Formula & Space group & Functional & Adsorption energy of NH$_{3}$ at a cation site [eV] \\
\hline
Sr$_{6}$Nb$_{2}$O$_{11}$ (10-2) surface & P1 & DFT (r2SCAN) & -1.15 \\